With r2SCAN+rVV10, we obtain for CdPt3O6 (#65) a calculated density of 11.33 g/cm3, an E_compound − E_competing phases of -76 meV atom⁻¹ and an atomisation energy per atom of 4.56 eV per atom.

With r2SCAN meta-GGA, we obtain for La3Cr2N6 (#139) a calculated density of 6.77 g/cm3, an E_compound − E_competing phases of 111 meV atom⁻¹, an atomisation energy per atom of 5.51 eV per atom and a density of states at the Fermi energy of 0.37 per eV per atom.

Calculations on HfVC (#129) with r2SCAN meta-GGA yield a calculated density of 10.03 g/cm3, an atomisation energy per atom of 6.91 eV per atom and a density of states at the Fermi energy of 0.39 per eV per atom.

With DFT (PBEsol), we obtain for LiCu3 (#221) a calculated density of 7.166 g/cm3, an average nearest-neighbor distance of 2.530 Å, an a-axis lattice constant of 3.577 Å, an average distance between Li and its 12 nearest neighbours of 2.530 Å and an average distance between Cu and its 12 nearest neighbours of 2.530 Å.